Simulation summary

1. Ga2AlAsP4 (space group Amm2): MS1 cell volume V 341.0 Å³, number of atoms in the cell 16
2. Be1 Ru1 (space group Pm-3m, no. 221): r2SCAN+rVV10 cell volume V 21.12 Å³, number of atoms in the cell 2
3. CSe2 (space group Cmce): rVV10 cell volume V (12 atoms) 334.4 Å³
4. Bi1 I1 Se1 (space group Pnma, no. 62): revPBE+D3 cell volume V 371.2 Å³, number of atoms in the cell 12
5. Pt3Zn7 (space group Amm2): r2SCAN cell volume V (20 atoms) 285.3 Å³, volume per atom 14.26 Å³
6. At6 K2 Te1 (space group I4/m, no. 87): PBEsol cell volume V 776.1 Å³, number of formula units Z 2
7. Sn3S2Se4 (space group P-3m1): rVV10 cell volume V (Z = 1) 232.6 Å³, volume per atom 25.85 Å³
8. Ag2 Ga3 Sn1 Zr2 (space group Fmmm, no. 69): HISS cell volume V (32 atoms) 587.1 Å³
9. IrAl (space group P3m1): OFR2 cell volume V 85.49 Å³, number of atoms in the cell 6, volume per atom 14.25 Å³
10. As1 F5 Mg1 (space group Immm, no. 71): HSE06 cell volume V 190.8 Å³, number of atoms in the cell 14
11. Al2 Eu1 Ga2 (space group I4/mmm, no. 139): PBE cell volume V (Z = 2) 203.0 Å³
12. Al1 Ga5 N1 P5 (space group Cm, no. 8): PBE cell volume V 458.4 Å³, number of formula units Z 2